First-principles data

At the r²SCAN+U level, Cr1 Fe6 Li9 O32 P8 (No. 6) (remark: the magnetic order is undecided) shows a net magnetic moment of 0.1 μB/atom. At the r2SCAN meta-GGA level, KCuUS4 (P-1) shows a net magnetic moment of 0.0 μB/atom. According to r²SCAN+rVV10, Sb3 Sc1 Te6 (No. 166) has a net magnetic moment of 0.0 μB/atom. According to r2SCAN meta-GGA, Fe1 Ga3 Ni2 (No. 123) has a net magnetic moment of 0.0 μB/atom. At the r2SCAN meta-GGA level, Ga1 Mn2 Zn6 (No. 69) shows a net magnetic moment of 0.0 μB/atom. According to r2SCAN meta-GGA, Rb3ReF8 (P63mc) has a net magnetic moment of 0.2 μB/atom. According to r2SCAN meta-GGA, Sc2 Si4 Ti3 (No. 62) (remark: the magnetic order is undecided) has a net magnetic moment of 0.1 μB/atom. According to r2SCAN meta-GGA, As4 Ni2 Sr1 (No. 70) has a net magnetic moment of 0.0 μB/atom.